Computed values

W2GeSn3 (Cm); optB88-vdW; density of states within about 0.2 eV of the Fermi energy 0.301 states/eV per atom
tetragonal TaW4 (I4/m); WC; density of states within about 0.2 eV of the Fermi energy 0.376 states/eV per atom
tetragonal PtCo3Al4 (P4/mmm); vdW-DF2; density of states within about 0.2 eV of the Fermi energy 0.406 states/eV per atom
tetragonal ZrPt6Ag (P4/mmm), ε_biax = +2.4% in the (001) plane; N12-SX; density of states within about 0.2 eV of the Fermi energy 0.646 states/eV per atom
CrSi (P21/c), -3% uniaxial strain along [100], other dimensions held; LDA; density of states within about 0.2 eV of the Fermi energy 0.617 states/eV per atom
tetragonal CsKGa2Pb2 (P4mm); AM05 (remark: doubtful); density of states within about 0.2 eV of the Fermi energy 0.360 states/eV per atom
orthorhombic TaGeSi (Fdd2), in the MoGeSi lattice; vdW-DF-C09; density of states within about 0.2 eV of the Fermi energy 0.335 states/eV per atom
tetragonal Ti5In4Al (P4/mmm); LDA+SOC; density of states within about 0.2 eV of the Fermi energy 0.917 states/eV per atom
TiTaNi2Si2 (Amm2); TM; density of states within about 0.2 eV of the Fermi energy 0.610 states/eV per atom
Ca2La3Ir2 (C2/m), (110) surface, 3.7 Å film; GGA-PBEsol; density of states within about 0.2 eV of the Fermi energy 0.937 states/eV per atom
tetragonal Ti3FeRh2 (P4/mmm); GGA-PBEsol; density of states within about 0.2 eV of the Fermi energy 0.921 states/eV per atom
rhombohedral Ti3MnS6 (R-3); mBEEF; density of states within about 0.2 eV of the Fermi energy 0.343 states/eV per atom; spin polarization P close to the Fermi level -37.32 %; maximum local spin moment 3.724 μ_B
monoclinic Pd2AuIn4 (C2/m); BLYP; density of states within about 0.2 eV of the Fermi energy 0.424 states/eV per atom
trigonal Ga4NP2Sb (P3m1), uniaxial ε_[1-100] = +2%, ε⊥ = 0; vdW-DF2; density of states within about 0.2 eV of the Fermi energy 0.112 states/eV per atom
Ti2GeSi3 (Pmm2), (110) surface, 6.7 Å film; GGA-PBEsol; density of states within about 0.2 eV of the Fermi energy 0.638 states/eV per atom
tetragonal SnTi2CGe2 (I-4m2), in the SnSi2CGe2 lattice; GGA-PBEsol; density of states within about 0.2 eV of the Fermi energy 0.457 states/eV per atom